DFT results

Formula  Symmetry  Functional  Result
AlSi<sub>3</sub>C<sub>3</sub>N  Pm  at 0 K, r²SCAN  maximum clamped Pockels coefficient r^S 0.86 pm/V; highest clamped EO figure of merit n³r 13.1 pm/V; maximum clamped n³r/ε (ε along the applied field) 1.21 pm/V
Lu<sub>3</sub>B<sub>5</sub>O<sub>12</sub>  Pmna  at 0 K, the Pockels tensor  maximum clamped Pockels coefficient r^S 0.00 pm/V; maximum clamped n³r/ε (ε along the applied field) 0.00 pm/V; clamped Pockels figure of merit n³r maximised over direction 0.0 pm/V